With r2SCAN meta-GGA, we obtain for Sr5Ge3 [I4/mcm, #140] (face: (1 1 2)) a surface energy of the lowest termination of (112) of 0.61 J/m².